We ran r²SCAN on CCoNb [Pnma, #62] and found that its cell volume V (12 atoms) is 122.6 Å³ and its volume per atom is 10.22 Å³.

We ran MACE-MPA-0 (machine-learned potential) on CoY3 [Pnma, #62] and found that its cell volume V is 415.2 Å³, its number of formula units Z is 4 and its volume per atom is 25.95 Å³.